First-principles data

1. CdSiN2 in I-42d: ωB97X volume of the conventional unit cell (Z = 4) 188.9 Å³
2. SrCaZr$_{2}$O$_{6}$ in P4/mmm, no. 123: PBEsol volume of the conventional unit cell 139.6 Å³, number of formula units Z 1, volume per atom 13.96 Å³
3. Mg$_{4}$SSe$_{3}$ in Pmm2, no. 25: HSE06 volume of the conventional unit cell 203.2 Å³, number of formula units Z 1
4. Pb$_{3}$(B$_{3}$O$_{7}$)(NO$_{3}$) in Pnma, no. 62: HSE06 volume of the conventional unit cell (Z = 4) 952.7 Å³, volume per atom 14.01 Å³
5. SrOs$_{2}$O$_{6}$ in P-31m, no. 162: HSE06 volume of the conventional unit cell (Z = 1) 126.1 Å³
6. Zr$_{3}$VC$_{2}$N$_{2}$ in P-6m2, no. 187: LDA volume of the conventional unit cell (8 atoms) 88.11 Å³
7. V$_{2}$SSe$_{3}$ in P3m1, no. 156: PBE+D3(BJ) volume of the conventional unit cell 108.8 Å³, number of formula units Z 1
8. LiBa$_{7}$Ca$_{8}$(O$_{2}$)$_{16}$ in P1, no. 1: PBE0 volume of the conventional unit cell (48 atoms) 707.5 Å³, volume per atom 14.74 Å³
9. PNH2Br3 in P-1: r²SCAN+D4 volume of the conventional unit cell 290.8 Å³, number of atoms in the cell 14
10. YHg in Pm-3m, no. 221: RPBE volume of the conventional unit cell (Z = 1) 53.60 Å³
11. Ni6Cd2HgPb3 in P-6m2: PBE volume of the conventional unit cell (12 atoms) 220.1 Å³
12. Al$_{3}$As$_{2}$P in P3m1, no. 156: PET-OMat-S+D3(BJ) (machine-learned potential) volume of the conventional unit cell 131.3 Å³, number of formula units Z 1, volume per atom 21.89 Å³
13. Cr$_{2}$MoO$_{6}$ in P4$_{2}$/mnm, no. 136: r²SCAN+rVV10 volume of the conventional unit cell (18 atoms) 183.2 Å³, volume per atom 10.18 Å³
14. Cs$_{2}$InBr$_{3}$Cl$_{2}$ in Cm, no. 8: PET-OMat-S+D3(BJ) (machine-learned potential) volume of the conventional unit cell 627.0 Å³, number of atoms in the cell 16, volume per atom 39.19 Å³
15. AgPbAs in P4$_{2}$/mmc, no. 131: PBEsol volume of the conventional unit cell 163.9 Å³, number of atoms in the cell 6
16. Pr$_{3}$Al$_{5}$O$_{12}$ in Ia-3d, no. 230: r2SCAN volume of the conventional unit cell 1869 Å³, number of atoms in the cell 160